First-principles data

Formula; Space group; Theory; Result
MnCr(PO4)2; P21/m, monoclinic; r2SCAN+U; "K/G 1.47; longitudinal wave velocity 6.18 km/s; speed of sound (transverse waves) 3.69 km/s; average sound speed v_avg 4.09 km/s; Debye characteristic temperature 547 K; theoretical minimum κL 1.5 W m⁻¹ K⁻¹"
ScFe4Zn; F-43m, cubic; r²SCAN; magnetization M 1.50 μB per atom